DFT results

When CsCuS2 (cesium copper sulfide) in Cmcm, #63 (temperature: 300) is calculated with PET-MAD, anharmonic (SCPH), on a structure that the potential relaxed and DFT didn't, the MLIP-based SCPH lowest static phonon frequency of the superlattice at 300 K is -20 cm^-1, the static ω of the softest cell-doubling phonon (T = 300 K, SCPH, ML potential) is -20 cm^-1, the σ^A (300 K, SCPH, MLIP, incl. zero-point motion) is 0.29 and the MLIP-based SCPH anharmonicity σ at T = 300 K excluding zero-point fluctuations is 0.30. We ran PET-OMAD, anharmonic (SCPH), on a structure that the potential relaxed and DFT didn't on K2PdTe2 (potassium palladium telluride) in Immm, #71 (temperature: 300) and found that its MLIP-based SCPH lowest static phonon frequency of the superlattice at 300 K is 11 cm^-1, its static ω of the softest cell-doubling phonon (T = 300 K, SCPH, ML potential) is 15 cm^-1, its σ^A(300 K) from SCPH using an ML potential is 0.26, its SCPH phonon free energy at 300 K using a machine learning interatomic potential is -63.4 meV/atom and its onset temperature of phonon stability (SCPH, ML potential) is 0.0 K. When BiSrO2Cl in Cmcm, #63 (temperature: 300) is calculated with PET-MAD, anharmonic (SCPH), on a structure that the potential relaxed and DFT didn't, the MLIP-based SCPH lowest static phonon frequency of the superlattice at 300 K is 11 cm^-1, the static ω of the softest cell-doubling phonon (T = 300 K, SCPH, ML potential) is 17 cm^-1, the static SCPH frequency of the lowest zone-center optical mode (when polar) at 300 K using an MLIP is 79 cm^-1, the σ^A(300 K) from SCPH using an ML potential is 0.23, the SCPH phonon free energy at 300 K using a machine learning interatomic potential is -6.9 meV/atom and the onset temperature of phonon stability (SCPH, ML potential) is 0.0 K. We ran PET-OMAD, anharmonic (SCPH) (on a structure that the potential relaxed and DFT didn't) on PbCdF4 in R-3m (temperature: 300) and found that its MLIP-based SCPH lowest static phonon frequency of the superlattice at 300 K is 33 cm^-1, its static ω of the softest cell-doubling phonon (T = 300 K, SCPH, ML potential) is 33 cm^-1, its static SCPH frequency of the lowest zone-center optical mode (when polar) at 300 K using an MLIP is 58 cm^-1, its σ^A(300 K) from SCPH using an ML potential is 0.44, its SCPH phonon free energy at 300 K using a machine learning interatomic potential is -19.9 meV/atom and its onset temperature of phonon stability (SCPH, ML potential) is 0.0 K. We ran PET-OMAD, anharmonic (SCPH) (on a structure that the potential relaxed and DFT didn't) on LiCd4P3 (lithium cadmium phosphide) in R3m, #160 (temperature: 300) and found that its MLIP-based SCPH lowest static phonon frequency of the superlattice at 300 K is 16 cm^-1, its static ω of the softest cell-doubling phonon (T = 300 K, SCPH, ML potential) is 16 cm^-1, its static SCPH frequency of the lowest zone-center optical mode (when polar) at 300 K using an MLIP is 36 cm^-1, its σ^A(300 K) from SCPH using an ML potential is 0.35, its SCPH phonon free energy at 300 K using a machine learning interatomic potential is -36.8 meV/atom and its onset temperature of phonon stability (SCPH, ML potential) is 0.0 K.